First-principles data

compound & space group & system & theory & remark & result \\
\hline
titanium monosilicide (TiSi) & Fm$\bar{3}$m, cubic & - & DFT (r2SCAN) & - & volume per atom 16.5 A^3/atom \\
CaPtAl & Pnma, orthorhombic & - & DFT (r2SCAN) & - & C$_{11}$ 127 GPa; C$_{12}$ 73.0 GPa; C$_{13}$ 65.9 GPa; C$_{22}$ 125 GPa; C$_{23}$ 80.2 GPa; C$_{33}$ 123 GPa \\
LaPdO4 & P-1, no. 2 & - & hybrid DFT (HSE06) & doubtful: the run may have ended in a false, metastable or unconverged electronic or spin state & theoretical band gap E$_g$ 0.00 eV \\
Ti$_2$Nb$_6$Sn & C2/m, monoclinic & - & DFT (r2SCAN) & - & C$_{11}$ 231 GPa; C$_{12}$ 117 GPa; C$_{13}$ 121 GPa; C$_{22}$ 216 GPa; C$_{23}$ 113 GPa; C$_{33}$ 219 GPa \\
Rb3AlCl6 & P2_1/c, no. 14 & - & r2SCAN+rVV10 & - & formation energy -2.15 eV atom⁻¹ \\
Tl$_2$CaMgBr$_6$ & R$\bar{3}$, rhombohedral & - & r2SCAN+rVV10 & - & electric field gradient V$_{zz}$ at Mg 0.108 ×10²¹ V/m²; quadrupole asymmetry parameter for magnesium 0.00; magnitude of C$_Q$(Mg) 0.518 MHz; highest ν$_{NQR}$(Mg) 0.155 MHz; electric field gradient V$_{zz}$ at Br 10.7 ×10²¹ V/m²; quadrupole asymmetry parameter for bromine 0.07 \\
ordered CuGa$_{0.5}$Al$_{0.5}$S$_{1.5}$Se$_{0.5}$ & P1, triclinic & - & DFT (r2SCAN) & - & volume per atom 19.2 A^3/atom \\
niobium trisulphide (NbS$_3$) & P2$_1$/c, monoclinic & substitutional arsenic impurity at the sulfur site, Wyckoff site 4e at 0.13, 0.07, 0.92, growth conditions giving the lowest defect formation energy & r2SCAN+rVV10 with HSE06 band edges & - & charge-state +1 formation energy (E$_F$ at the VB maximum) 0.26 eV; charge-state 0 formation energy (E$_F$ at the VB maximum) 0.82 eV; charge-state -1 formation energy (E$_F$ at the VB maximum) 1.80 eV \\